Formula & Space group & Theory & Result \\
\hline
MgAg2Ge & P4/mmm & r2SCAN meta-GGA & cell volume V 70.20 Å³; number of atoms in the cell 4 \\
CuZnO2 & P-4m2 & revPBE & cell volume V 49.68 Å³; number of atoms in the cell 4 \\
Zr3Nb2Si4 & No. 92 & r2SCAN meta-GGA & cell volume V 619.9 Å³; number of atoms in the cell 36; volume per atom 17.22 Å³ \\
TiSi (titanium monosilicide) & No. 65 & DFT (PBEsol) & cell volume V 56.43 Å³; number of formula units Z 2; volume per atom 14.11 Å³ \\